Calculated properties

* ordered ZnSe0.2S0.8 in I-4, no. 82, temperature: 300: DFT-PBEsol κ_L along the c axis at 300 K from the phonon BTE with PBEsol 22.76 W/m·K